Calculated properties

## zinc silicate phase II, Co on the Zn site (Co_{Zn})
HSE results
transition level ε(+/0) measured from the VBM: 1.26 eV
transition level ε(+/0) measured down from the CBM: 3.47 eV

## two-layer pseudowollastonite (CaSiO3) (space group C2/c), C on O's site, site 8f at 0.11 0.31 0.75
r2SCAN with HSE06 band edges results
remark: further charges may be stable
transition level ε(+/0) measured from the VBM: 3.10 eV
transition level ε(+/0) measured down from the CBM: 3.44 eV
transition level ε(0/−) measured from the VBM: 3.83 eV
transition level ε(0/−) measured down from the CBM: 2.71 eV
transition level ε(−/2−) measured from the VBM: 4.65 eV
transition level ε(−/2−) measured down from the CBM: 1.89 eV

## MgZn2Se3 (space group Cc), Li on Mg's site
r2SCAN with HSE06 band edges results
remark: further charges may be stable
transition level ε(0/−) measured from the VBM: 0.50 eV
transition level ε(0/−) measured down from the CBM: 2.28 eV

## LiPrO2 (space group P21/c), Li vacancy
r2SCAN with HSE06 band edges results
remark: further charges may be stable; 4f levels left out
transition level ε(0/−) measured from the VBM: 0.77 eV
transition level ε(0/−) measured down from the CBM: 4.19 eV

## 4H-SiC (space group P63mc), F on C's site next to vanadium (V, which isn't a vacancy) on Si's site
r²SCAN results
remark: at or just beyond a band edge in HSE06
transition level ε(−/2−) measured from the VBM: 2.72 eV

## MgCd3Se4 (space group P-43m), Se vacancy
HSE results
transition level ε(2+/0) measured from the VBM: 1.35 eV
transition level ε(2+/0) measured down from the CBM: 0.68 eV

## SrZn2O3 (space group Immm, no. 71), H in an interstitial position (H_{i})
r2SCAN with HSE06 band edges results
transition level ε(+/−) measured from the VBM: 2.82 eV
transition level ε(+/−) measured down from the CBM: 0.17 eV

## melt-quenched amorphous La0.4O0.6, Sb on the La site (Sb_{La}), mean over sites
r²SCAN results
remark: the same calculation in HSE06 failed its lab check; a learned potential made the glass
transition level ε(2+/+) measured from the VBM: 2.47 eV
transition level ε(+/0) measured from the VBM: 0.79 eV
transition level ε(0/−) measured from the VBM: 3.17 eV
transition level ε(2+/0) measured from the VBM: 1.63 eV

## CuAu-type InGaAs2, Ga vacancy neighboring Zn on the Ga site (V_{Ga}–Zn_{Ga}), an ordered alloy
r²SCAN results
remark: Zn_Ga–v_Ga(-2) is lower with its parts further apart; the host may rearrange around Zn_Ga–v_Ga(-2); Zn_Ga–v_Ga can rearrange into a lower defect; at or just beyond a band edge in HSE06
transition level ε(2−/3−) measured from the VBM: 0.39 eV

## InGaZnO4 (space group P2/m), Zn on Ga's site next to a vacancy of Ga, an ordered alloy
r²SCAN results
remark: Zn_Ga–v_Ga(+1) can rearrange into a lower defect; the host may rearrange around Zn_Ga–v_Ga(+1); the host may rearrange around Zn_Ga–v_Ga(0)
transition level ε(+/0) measured from the VBM: 0.13 eV

## scheelite-type calcium selenate, Mg on the Ca site (Mg_{Ca})
r2SCAN with HSE06 band edges results
remark: further charges may be stable
transition level ε(+/0) measured from the VBM: 1.02 eV
transition level ε(+/0) measured down from the CBM: 4.75 eV

## Pa3Rh3Sb4 (space group I-43d, no. 220), Ge on the Sb site (Ge_{Sb})
r2SCAN with HSE06 band edges results
transition level ε(0/−) measured from the VBM: 0.01 eV
transition level ε(0/−) measured down from the CBM: 0.90 eV

## argyrodite-type Ag7TaS6 (space group Pc, no. 7), F on the S site (F_{S}), site 2a at 0.94 0.25 0.36
HSE results
remark: further charges may be stable
transition level ε(+/−) measured from the VBM: 1.63 eV
transition level ε(+/−) measured down from the CBM: 0.06 eV

## paracelsian-type SrGa2Si2O8, Al on the Si site (Al_{Si}), site 4e at 0.06 0.08 0.74
r2SCAN with HSE06 band edges results
remark: further charges may be stable
transition level ε(0/−) measured from the VBM: 2.10 eV
transition level ε(0/−) measured down from the CBM: 3.86 eV

## Ag2CdZn3Ga2S8 (space group P1, no. 1), Al on the Zn site (Al_{Zn}), site 1a at 0.99 0.5 0.76
HSE results
transition level ε(+/0) measured from the VBM: 2.63 eV
transition level ε(+/0) measured down from the CBM: 0.04 eV

## Mg2GaSbN4 (space group Pmn21, no. 31), Si on the Sb site (Si_{Sb})
r2SCAN with HSE06 band edges results
remark: further charges may be stable
transition level ε(0/−) measured from the VBM: 1.15 eV
transition level ε(0/−) measured down from the CBM: 1.49 eV

## monoclinic hafnium oxide (space group P21/c, no. 14), Al on the Hf site (Al_{Hf})
r²SCAN results
transition level ε(0/−) measured from the VBM: 0.19 eV

## Al17O21N3 (space group P1), interstitial N
HSE results
transition level ε(0/−) measured from the VBM: 3.29 eV
transition level ε(0/−) measured down from the CBM: 2.57 eV
transition level ε(−/3−) measured from the VBM: 3.82 eV
transition level ε(−/3−) measured down from the CBM: 2.05 eV

## AgCuCdSnSe4 (space group I-4, no. 82), Ag-on-Cd antisite (Ag_{Cd})
r2SCAN+rVV10 with HSE06 band edges results
transition level ε(0/−) measured from the VBM: 0.05 eV
transition level ε(0/−) measured down from the CBM: 0.56 eV

## melt-quenched amorphous Al0.4O0.6, Ca on the Al site (Ca_{Al}), mean over sites
HSE results
remark: this method failed its lab check; a learned potential made the glass; the carrier often lies away from the defect
transition level ε(0/−) measured from the VBM: 1.30 eV
transition level ε(0/−) measured down from the CBM: 4.16 eV

## hafnon (hafnium silicate), Hf self-interstitial (Hf_{i})
HSE results
transition level ε(4+/3+) measured from the VBM: 3.22 eV
transition level ε(4+/3+) measured down from the CBM: 4.01 eV
transition level ε(3+/2+) measured from the VBM: 4.30 eV
transition level ε(3+/2+) measured down from the CBM: 2.94 eV
transition level ε(2+/+) measured from the VBM: 5.22 eV
transition level ε(2+/+) measured down from the CBM: 2.02 eV

## spinel Y2MgS4 (space group Fd-3m), interstitial Y
DD-RSH-CAM results
remark: further charges may be stable
transition level ε(3+/2+) measured from the VBM: 2.63 eV
transition level ε(3+/2+) measured down from the CBM: 0.82 eV
transition level ε(2+/+) measured from the VBM: 2.99 eV
transition level ε(2+/+) measured down from the CBM: 0.46 eV

## ZnBeGe2N4 (space group I-4, no. 82), Gd on the Zn site (Gd_{Zn})
r2SCAN with HSE06 band edges results
remark: 4f levels left out
transition level ε(+/0) measured from the VBM: 3.79 eV
transition level ε(+/0) measured down from the CBM: 0.04 eV

## Ca3Ga2P4 (space group C2/c), interstitial H
HSE results
transition level ε(+/−) measured from the VBM: 0.56 eV
transition level ε(+/−) measured down from the CBM: 1.13 eV

## open-framework silicon (Si24), substitutional Al (Al_{Si}), site 8f at 0 0.43 0.16
HSE results
transition level ε(0/−) measured from the VBM: 0.03 eV
transition level ε(0/−) measured down from the CBM: 1.00 eV
experiment: Si (Fd-3m): defect level above the valence band 67 meV (for Al, acceptor, substitutional)

## amorphous Y2O3, interstitial Al, mean over sites
r²SCAN results
remark: the same calculation in HSE06 failed its lab check; a learned potential made the glass
transition level ε(3+/2+) measured from the VBM: 3.63 eV
transition level ε(2+/+) measured from the VBM: 2.93 eV
transition level ε(3+/+) measured from the VBM: 3.28 eV

## titanite-type CaGe2O5 (space group C2/c), N on O's site, site 8f at 0.19 0.44 0.93
HSE results
transition level ε(3+/2+) measured from the VBM: 0.44 eV
transition level ε(3+/2+) measured down from the CBM: 4.19 eV
transition level ε(0/−) measured from the VBM: 2.10 eV
transition level ε(0/−) measured down from the CBM: 2.53 eV

## SiSe2 (silicon diselenide) (space group P21/c, no. 14), Si-on-Se antisite (Si_{Se}), site 4e at 0.49 0.19 0.73
DD-RSH-CAM results
transition level ε(2+/+) measured from the VBM: 0.59 eV
transition level ε(2+/+) measured down from the CBM: 3.27 eV
transition level ε(+/0) measured from the VBM: 1.33 eV
transition level ε(+/0) measured down from the CBM: 2.53 eV
transition level ε(0/−) measured from the VBM: 2.66 eV
transition level ε(0/−) measured down from the CBM: 1.20 eV

## La2SiO5 (lanthanum oxyorthosilicate) (space group C2/c, no. 15), H in an interstitial position (H_{i})
r2SCAN with HSE06 band edges results
transition level ε(+/−) measured from the VBM: 4.02 eV
transition level ε(+/−) measured down from the CBM: 2.26 eV

## rutile germanium dioxide (space group P42/mnm, no. 136), Ge vacancy neighboring F on the O site (V_{Ge}–F_{O})
PBE0 results
remark: F_O–v_Ge can rearrange into a lower defect
transition level ε(2−/3−) measured from the VBM: 2.18 eV

## Y2Mo4O15 (space group P21/c, no. 14), Co on the Mo site (Co_{Mo}), site 4e at 0.12 0.1 0.16
HSE results
transition level ε(2−/3−) measured from the VBM: 4.05 eV
transition level ε(2−/3−) measured down from the CBM: 0.75 eV